DFT-r2SCAN predicts that Sc14ZrNb (space group Amm2) has a mean Bader basin volume (Sc) of 20.7 Å³, a mean Bader basin volume (Zr) of 43.5 Å³ and a mean Bader basin volume (Nb) of 47.0 Å³.
DFT-HSE06 predicts that inverse perovskite InSc$_{3}$N (-2% uniaxial strain parallel to [111]) has a density of states within about 0.2 eV of the Fermi level of 0.395 states/eV per atom, an energy relative to the unstrained cell of 5.091 meV/atom and a uniaxial stress, positive in tension of -4.694 GPa.
DFT-r2SCAN predicts that CaPdB$_{2}$O$_{6}$ (space group R$\bar{3}$, rhombohedral) (remark: without LO-TO splitting) has a top optical phonon of 1269 cm-1.
r²SCAN+rVV10 predicts that HfTl$_{2}$I$_{4}$Cl$_{2}$ (space group C2/m, monoclinic) has an energy of formation of -1.23 eV/atom.